DFT results

With optB88-vdW, we obtain for SnSiO4 (I-4) a volume of the unit cell of 198.5 Å³, a number of formula units Z of 2 and a volume per atom of 16.54 Å³.

With DFT (r2SCAN), we obtain for La2ZrScGe2 (Immm) a volume of the unit cell of 309.1 Å³ and a number of formula units Z of 2.